With r2SCAN, we obtain for GaNiPt₄ (Cmmm) (spins alternating (010) planes) (remark: doubtful: it includes the strain energy of another functional's geometry) a total energy minus that of the run with ferromagnetic starting moments of 17.93 meV per Ni atom.